Simulation summary

Within GGA-PBEsol, Zn$_{6}$NiIr (Pmm2) is found to have a cell volume per atom of 13 Å³ per atom.